First-principles data

ZnAu<sub>4</sub>Y<sub>2</sub> [C2/m] | r2SCAN | real part of the relative permittivity at 633 nm -0.61 | imaginary part of the dielectric function at 633 nm 20
CrCuGeS<sub>4</sub> [Imma], at 300 kelvin | r2SCAN | median mean free path (MFP) of heat-conducting phonons 140 nm | median v<sub>g</sub> of heat-carrying phonons 3.2 km s⁻¹ | median lifetime of heat-carrying phonons 33 ps
GdLa<sub>3</sub>O<sub>4</sub>Br<sub>4</sub> [P4mm] | r2SCAN | energy separation to the next valence band of the same spin 0.00 eV
CsI2 [C2/m] | r2SCAN | electronic band gap at the r2SCAN level without SOC 1.64 eV